When Se1 V2 [C2/m] is calculated with DFT-r2SCAN, the volume of the conventional unit cell is 381.8 Å³ and the number of formula units Z is 8.
When Ag3 Cu3 Sn2 [Pmm2] is calculated with MACE-MPA-0 (machine-learned potential), the cell volume V (Z = 1) is 136.5 Å³ and the volume per atom is 17.06 Å³.
We ran r²SCAN+rVV10 on Ac3 S8 Tl3 U1 [R-3m] and found that its volume of the conventional unit cell (hexagonal axes, Z = 3) is 1436 Å³ and its volume per atom is 31.92 Å³.
When Cd1 K1 Li1 S2 [I-4m2] is calculated with PET-MAD-S 1.6 (machine-learned potential), the volume of the unit cell (10 atoms) is 232.8 Å³.
When TmOBr [P4/nmm] is calculated with r²SCAN+D4, the cell volume (6 atoms) is 118.6 Å³.
We ran PET-OMat-S (machine-learned potential) on Co2 Fe1 Pd1 [P-6m2] and found that its cell volume is 49.35 Å³ and its number of formula units Z is 1.
When Cs4 Ir1 O4 [C2/m] is calculated with DFT-r2SCAN, the unit cell volume is 447.1 Å³, the number of formula units Z is 2 and the volume per atom is 24.84 Å³.
We ran r²SCANh on karrooite (MgTi2O5) [Cmcm] and found that its unit-cell volume is 360.0 Å³, its number of formula units Z is 4 and its volume per atom is 11.25 Å³.
We ran DFT-PBEsol on 2H-zinc sulfide and found that its unit cell volume is 77.09 Å³, its number of atoms in the cell is 4 and its volume per atom is 19.27 Å³.
When Al2 Cu1 La1 Zn1 [I-4m2] is calculated with r²SCAN+D4, the unit cell volume is 193.1 Å³ and the number of atoms in the cell is 10.
We ran PET-OMat-S (machine-learned potential) on Pd3 Y2 Zn1 [R-3m] and found that its volume of the unit cell (hexagonal axes) is 340.7 Å³ and its number of atoms in the cell is 18.
We ran r²SCAN+rVV10 on NaLa3I4 [P63mc] and found that its volume of the unit cell (16 atoms) is 532.5 Å³.